According to r2SCAN, orthorhombic intermetallic Mn2Pd3Pb in Pmmm has a conventional cell volume (Z = 1) of 100.7 Å³.